Simulation summary

[r2SCAN+rVV10] Nb2SiTe4 in P21/c, monoclinic: mean Bader charge (Nb) = 1.09 e, mean Bader charge (Si) = -0.06 e, mean Bader charge (Te) = -0.53 e
[r2SCAN+U shifted to the HSE06 gap] LaYMo2O8 in I-4: calculated onset above band gap = 0.15 eV, onset of direct absorption at 10 per μm = 4.43 eV, direct absorption at 589 nm = 1.4 per μm, efficiency of an ideal solar cell 0.5 μm thick by direct absorption = 18.0 %
[r2SCAN] La3Pt2Zn2Ge4 (lanthanum platinum zinc germanide) in Immm, orthorhombic: permittivity at 633 nm (ε1) = 8.8, permittivity at 633 nm (ε2) = 16
[r2SCAN] cubic GdNiSb: Neel temperature = 16 K, mean field temperature = 21 K, Curie Weiss temperature = -14 K, magnon bandwidth = 1.6 meV, fastest magnon speed = 0.81 km/s
[r2SCAN with spin–orbit coupling] Y2Co2Ni15 in R-3m: orbital moments (spins along c, Co) = 0.075 μB, orbital moments (spins along a, Co) = 0.078 μB
[r2SCAN] Ag5VS4F2 in Amm2, orthorhombic: electron density of states mass = 0.93 m_e, effective density of conduction states at 300 K = 2.2e+19 per cm³, distance to the next conduction band = 0.22 eV, hole mass = 0.93 m_e, hole density of states mass = 3.4 m_e, effective density of valence states at 300 K = 1.5e+20 per cm³
[r2SCAN] Cu2Cd Laves phase in P63/mmc, hexagonal: interband ε2 (3 eV) = 7.7, interband ε2 (5 eV) = 4.4
[r2SCAN+U] MgNi4O5(O2)2 in P2/c, monoclinic: largest atomic moment = 1.60 μB, magnetisation = 0.53 T, lead of parallel spins over the best other order = 15 meV per magnetic atom
[PBE0] monoclinic zirconium dioxide in P21/c, monoclinic, magnesium substitutional on zirconium complexed with a chlorine substitutional on oxygen: transition level above valence band (-1/-2) = 5.59 eV
[PBEsol] MgZnS2 (magnesium zinc sulfide) in P3m1, trigonal: volume = 21 Å³/atom
[r2SCAN] NbSnSb (niobium tin antimonide) in Fddd, orthorhombic: permittivity at 633 nm (ε1) = 15, permittivity at 633 nm (ε2) = 24
[r2SCAN+rVV10] Sn(100)/TiN(001) (rock salt type) stack: work of separation = 1.03 J/m², work of adhesion (at most twice the metal's surface energy) = 1.03 J/m², contact angle = 43.3 degrees, spacing = 2.87 Å